HSE06 gives trigonal cesium rubidium palladium carbide CsRbPdC2 [P3m1] a formation energy per atom of -0.04 eV/atom. r2SCAN predicts that tetragonal strontium titanium tin oxide Sr15Ti16SnO48 [I4mm] has a mass per unit volume of 5.12 g/cc, a decomposition energy (negative if stable) of 9 meV atom⁻¹ and an atomization energy per atom of 6.41 eV/atom. r2SCAN+rVV10 predicts that hexagonal GdUH2I4 [P-6m2] has an average Bader volume of Gd of 16.9 Å³, an average Bader volume of U of 21.2 Å³, an average Bader volume of H of 8.1 Å³ and an average Bader volume of I of 41.6 Å³. LDA gives tetragonal Ti3ReNi2 intermetallic [P4/mmm] a DOS near EF (about ±0.2 eV) of 1.056 states/eV per atom. r2SCAN gives a L21 Co2TiSn(1 0 0) slab (outermost layer TiSn, subsurface 2 Co and, on the other side, outermost layer 2 Co, subsurface TiSn) a mean specific surface energy of 2.38 J/m2 and a mean surface stress (fxx + fyy)/2 (tension positive) of 2.6 N/m. r2SCAN+rVV10 with HSE06 band edges predicts that a film of copper(001) on Sr-ended strontium hafnate (010) has an electron barrier height of 2.45 eV. PBEsol predicts that tetragonal BeAl2SiAs4 [I-42m] (remark: doubtful) has an orientationally averaged electronic relative permittivity εr,∞ of 10.31 and a static refractive index n(0) averaged over directions of 3.212. r2SCAN gives tetragonal iron iridium gallium silicide Fe4Ir2GaSi [P-4m2] a CIELAB lightness L* of 82, a colour parameter a* of -2, a CIELAB b* of 14 and a C* of 14. r2SCAN gives triclinic Mg8AlSb7F40 [P1] a formation energy per atom of -3.11 eV/atom. r2SCAN predicts that orthorhombic HfZr2NiCu2Al3 [Amm2] has a CIELAB lightness L* of 78, a colour parameter a* of 1, a CIELAB b* of 1 and a C* of 2. PET-OMat-S (machine-learned potential) predicts that YMnNiGe2 [I-4m2] has a minimum optical phonon frequency ω_min at the Γ point (imaginary modes negative) of 99.37 cm^-1. r2SCAN gives hexagonal Rb2Ag2SeTe [P-6m2] (-1% equibiaxial strain in (10-10)) a minimum optical phonon frequency ω_min at the Γ point (imaginary modes negative) of 40.32 cm^-1. r2SCAN+rVV10 gives tetragonal bismuth indium selenide BiIn4Se3 [I4/mmm] a shear modulus μ of 24 GPa and an elastic modulus of 64 GPa. HSE06 + SOC gives hole carriers in tetragonal barium zirconium nitride BaZrN2 [P4/nmm] a highest power factor normalised by the relaxation time at 300 K of 25 ×10¹⁰ W/(m K² s), a highest power factor normalised by the relaxation time at 600 K of 65 ×10¹⁰ W/(m K² s) and a highest power factor normalised by the relaxation time at 900 K of 100 ×10¹⁰ W/(m K² s). HSE06 predicts that tetragonal Ca7Sb3O2 [I4/mmm] has a DOS near EF (about ±0.4 eV) of 0.310 states/eV per atom. a learned potential, on slabs that it relaxed and DFT didn't gives tetragonal calcium cobalt silicide CaCo2Si2 [I4/mmm] (face: (0 0 1)) an average surface energy of the equilibrium crystal shape from slabs relaxed with a machine-learned potential rather than DFT of 1.83 J/m2, a fractional contribution of the dominant facet family to the Wulff surface area, using MLFF-relaxed rather than DFT-relaxed slabs of 40 %, a Wulff shape flatness (MLIP-relaxed slabs, no DFT relaxation) of 1.33, an elongation of the equilibrium crystal shape from slabs relaxed with a machine-learned potential rather than DFT of 1, an ECS sphericity from MLFF-relaxed slabs without DFT relaxation of 0.95 and an A({001})/A_total in the Wulff construction (slabs relaxed by MLIP only, not DFT) of 7 %.